compound; space group; functional; result
kesterite Ag2ZnSiSe4; -; r2SCAN; elastic constant (C16) 0.1 GPa
tetragonal AgCd2AlS4; I-42m; r2SCAN; "largest shear thickness coupling k2 6.1 %; largest clamped film e31f 0.39 C/m²; largest harvesting figure 2.0 GPa"